We ran r²SCAN+rVV10 on stannite Cu2CdSnS4 (space group I-42m) and found that its theoretical density is 4.83 g/cm^3, its energy relative to competing phases is 7 meV atom⁻¹ and its E<sub>coh</sub> per atom is 3.70 eV per atom. In experiments on it, the density is 4.778 g/cm³ (stannite, 300 K, X-ray).